{"compound": "CoTaSi", "space_group": "Pnma", "method": "WC", "cell volume V (Z = 4) [Å³]": 156.1}
{"compound": "BeCdSSe", "space_group": "R3m", "method": "PET-MAD-S 1.6+D3(BJ) (machine-learned potential)", "conventional cell volume (hexagonal axes, 12 atoms) [Å³]": 248.4}